r²SCAN+rVV10 with HSE06 band edges run on Cs2Te3 [Cmc21], As incorporated on the Te sublattice, Wyckoff 4a (0, 0.28, 0.65), at the chemical potential limit that most favors the defect finished: formation energy with Fermi level in mid gap = 0.49 eV